Simulation summary

wurtzite BeSe, at 300 K
functional: r2SCAN
upper cut-off frequency enclosing 50% of the integrated spectral thermal conductivity κ(ω): 110 cm^-1
upper cut-off frequency enclosing 90% of the integrated spectral thermal conductivity κ(ω): 172 cm^-1

GaRuO4 (P2_1/c), at 600 K
functional: r2SCAN
upper cut-off frequency enclosing 50% of the integrated spectral thermal conductivity κ(ω): 93 cm^-1
upper cut-off frequency enclosing 90% of the integrated spectral thermal conductivity κ(ω): 236 cm^-1